| crystal | space group | theory | result |
|---|---|---|---|
| TiPt8Zn2 | C2/m | r2SCAN | shortest Pt–Zn bond length 2.64 Å; shortest Ti–Pt bond length 2.70 Å |
| TiPt12Sn3 | P4/mmm | r2SCAN | shortest Pt–Pt bond length 2.74 Å; shortest Ti–Pt bond length 2.74 Å; shortest Pt–Sn bond length 2.82 Å |
| Pd8AgGe2 | Immm | r2SCAN | shortest Pd–Ge bond length 2.55 Å; shortest Pd–Ag bond length 2.71 Å |
| Sr8As3PBr4 | R-3m | r2SCAN+rVV10 | shortest Sr–P bond length 3.01 Å; shortest Sr–As bond length 3.04 Å; shortest Sr–Br bond length 3.33 Å |
| Mn12P5 | I4/m | r2SCAN | shortest Mn–P bond length 2.29 Å |
| Y3Mg3PdCuAl | P-6 | r2SCAN | shortest Mg–Cu bond length 2.70 Å; shortest Mg–Al bond length 2.94 Å; shortest Y–Pd bond length 2.96 Å |
| Pt6Ag5 | C2/m | r2SCAN | shortest Pt–Pt bond length 2.69 Å; shortest Ag–Ag bond length 2.75 Å; shortest Pt–Ag bond length 2.78 Å |
| NaMn(CO3)2 | P-1 | r2SCAN+U | shortest C–O bond length 1.26 Å; shortest Mn–O bond length 1.95 Å; shortest Na–O bond length 2.35 Å |
| Sc2Zn3Ga2 | C2/m | r2SCAN | shortest Zn–Zn bond length 2.42 Å; shortest Zn–Ga bond length 2.55 Å; shortest Sc–Ga bond length 2.86 Å |
| Y4HfAs5 | I4/m | r2SCAN | shortest Hf–As bond length 2.76 Å; shortest Y–As bond length 2.86 Å |
| Ni15PtZn4 | P4/mmm | r2SCAN | shortest Ni–Zn bond length 2.48 Å; shortest Ni–Ni bond length 2.49 Å; shortest Ni–Pt bond length 2.52 Å |
| Ca2Cu3P4 | Ibam | r2SCAN | shortest P–P bond length 2.24 Å; shortest Cu–P bond length 2.35 Å; shortest Ca–P bond length 2.97 Å |
| Ca2Ni4GeP3 | P-4m2 | r2SCAN | shortest Ni–P bond length 2.27 Å; shortest Ni–Ge bond length 2.32 Å; shortest Ca–P bond length 3.00 Å |
| magnesium selenide | P42/mnm | r2SCAN+rVV10 | shortest Mg–Se bond length 2.55 Å |
| NaSb5O8 | P-1 | r2SCAN | shortest Sb–O bond length 1.95 Å; shortest Na–O bond length 2.31 Å |
| LaIrGa4 | Cmcm | r2SCAN | shortest Ir–Ga bond length 2.43 Å; shortest Ga–Ga bond length 2.63 Å; shortest La–Ga bond length 3.02 Å |
| K2Po5 | C2/m | r2SCAN+rVV10 | shortest Po–Po bond length 3.07 Å; shortest K–Po bond length 3.66 Å |
| thallium periodate | I41/a | r2SCAN | shortest I–O bond length 1.78 Å; shortest Tl–O bond length 2.85 Å |
| Rb2ScTe3O12 | R-3m | r2SCAN | shortest Te–O bond length 1.86 Å; shortest Sc–O bond length 2.08 Å; shortest Rb–O bond length 3.10 Å |
| cubic strontium fluoride | Fm-3m | r2SCAN | shortest Sr–F bond length 2.51 Å |
| MgHf2Pd9 | P4/mmm | r2SCAN | shortest Hf–Pd bond length 2.75 Å; shortest Pd–Pd bond length 2.79 Å; shortest Mg–Pd bond length 2.81 Å |
| Rb5Np2O8(O2)2 | C2/m | r2SCAN | shortest O–O bond length 1.40 Å; shortest Np–O bond length 1.90 Å; shortest Rb–O bond length 2.82 Å |
| KZn4(PO4)3 | Pccn | r2SCAN | shortest P–O bond length 1.52 Å; shortest Zn–O bond length 1.89 Å; shortest K–O bond length 2.78 Å |
| C17H17ClN2O3 | P-1 | r2SCAN+rVV10 | shortest H–N bond length 1.01 Å; shortest C–H bond length 1.08 Å; shortest C–N bond length 1.16 Å; shortest C–O bond length 1.22 Å; shortest C–C bond length 1.34 Å; shortest C–Cl bond length 1.81 Å |
| BaMgIn2Sn | Imm2 | r2SCAN | shortest In–Sn bond length 2.86 Å; shortest In–In bond length 2.91 Å; shortest Mg–In bond length 2.94 Å; shortest Ba–Sn bond length 3.75 Å |
| (C2H10N2)(C4H2O4) | P-1 | r2SCAN+rVV10 | shortest H–N bond length 1.03 Å; shortest C–H bond length 1.09 Å; shortest C–O bond length 1.26 Å |
| YNi7O12 | Im-3 | r2SCAN+U | shortest Ni–O bond length 1.87 Å; shortest Y–O bond length 2.54 Å |
| Ti5As3 | P63/mcm | r2SCAN | shortest Ti–As bond length 2.55 Å; shortest Ti–Ti bond length 2.58 Å |
| Dy5Ge3C | P63/mcm | r2SCAN | shortest Dy–C bond length 2.47 Å; shortest Dy–Ge bond length 3.01 Å |
| V3Pd4 | P6/mmm | r2SCAN | shortest V–V bond length 2.40 Å; shortest Pd–Pd bond length 2.41 Å |
| K4RaCl6 | Cmcm | r2SCAN+rVV10 | shortest K–Cl bond length 2.97 Å; shortest Ra–Cl bond length 3.11 Å |
| LaAuO2 | P63/mmc | r2SCAN | shortest Au–O bond length 2.00 Å; shortest La–O bond length 2.44 Å |